{"compound": "orthorhombic La₃Sn₄", "space_group": "#63", "method": "r²SCAN", "reflectance at 450 nm [%]": 48, "reflectance at 550 nm [%]": 51, "reflectance at 633 nm [%]": 52, "reflectance at 650 nm [%]": 52}
{"compound": "CoSbTe3", "space_group": "Pnma", "method": "r2SCAN+rVV10", "principal EFG component V_zz at the Co site [×10²¹ V/m²]": -2.02, "EFG asymmetry (Co)": 0.60, "modulus of the cobalt nuclear quadrupole coupling e²Qq/h [MHz]": 20.5, "frequency of the uppermost Co NQR line [MHz]": 4.23, "principal EFG component V_zz at the Sb site [×10²¹ V/m²]": -14.9, "EFG asymmetry (Sb)": 0.42}
{"compound": "hexagonal CaAgBi", "space_group": "#186", "system": "Pm replacing Ca (Pm_{Ca}), at the defect's most favorable μ limit", "method": "r2SCAN+rVV10 with HSE06 band edges", "ΔE_f(q = +1) with the Fermi energy at the VBM [eV]": 0.78, "ΔE_f(q = 0) with the Fermi energy at the VBM [eV]": 0.90}
{"compound": "trigonal Mg₃HfCu₈", "space_group": "#156", "method": "r²SCAN", "bare conduction-electron plasma energy E_p [eV]": 4.04, "unscreened plasma energy (minimum over polarisation directions) [eV]": 3.33, "lowest volume plasmon energy E_p [eV]": 12.23, "plasmonic figure of merit −ε′/ε″ at 633 nm": 0.73, "absorptance averaged over the solar spectrum in the opaque limit [%]": 28, "T_vis of a 10 nm film [%]": 25}
{"compound": "tetragonal Rb₂SrCdP₂", "space_group": "#115", "method": "PET-OMAD-S (machine-learned potential)", "E_f [eV/atom]": -0.54}
{"compound": "crystalline VAlN2 on amorphous ZrO2", "method": "r²SCAN", "remark": "a learned potential made the glass; this method failed its lab check", "effective work function [eV]": 3.625}
{"compound": "monoclinic Ba₆Sb₂I₃Cl", "space_group": "#12", "method": "r2SCAN+rVV10", "density of electronic states at ε_F [per eV per atom]": 0.39}
{"compound": "orthorhombic Sr₂CuF₆", "space_group": "#64", "method": "r²SCAN", "calculated band gap [eV]": 2.58}
{"compound": "orthorhombic La₂Cu₂O₅", "space_group": "#55", "system": "(100) face, film 10.8 angstroms in thickness", "method": "GGA-PBEsol", "WF [eV]": 3.40}
{"compound": "cubic CaCu₄In", "space_group": "#216", "method": "MACE-MPA-0 (machine-learned potential)", "lowest zone-centre optic mode frequency (negative when imaginary) [cm-1]": 92.50}
{"compound": "trigonal BaSrZn₂In₂", "space_group": "#164", "method": "r²SCAN", "lightness in the CIE L*a*b* color space": 79, "colour parameter a*": 6, "CIE b*": 13, "chroma C*": 14}
{"compound": "monoclinic gold (Au)", "space_group": "#12", "method": "DFT-LDA", "DOS near E_F (about ±0.4 eV) [states/eV per atom]": 0.277}